Computed values

formula & symmetry & system & functional & average lattice thermal conductivity at 300 K from the Boltzmann transport equation (HSE06, mass of one element changed) [W/m-K] & maximum directional κ$_{lat}$ at T = 300 K from the phonon BTE with HSE06 force constants and an artificial mass for one element [W/m-K] & smallest principal value of the HSE06 BTE lattice thermal conductivity tensor at 300 K with the mass of one element artificially altered [W/m-K] & HSE06 BTE anisotropy factor of κ$_{lat}$ (max/min over directions) at T = 300 K with the mass of one atomic species changed & isotopically pure κ$_{lat}$ at 300 K (orientational average, phonon BTE, HSE06, mass substitution on one element) [W/m-K] & mean relative phonon linewidth at 300 K (BTE, HSE06, one element's mass changed) [%] \\
\hline
baddeleyite-type NbON & P21/c & temperature: 300, grain: 20, mass of: Nb, mass: 180.9 & Boltzmann equation in the hybrid HSE06, with Nb's mass set to 180.9 & 20.07 & 20.88 & 19.18 & 1.09 & 20.08 & 0.95 \\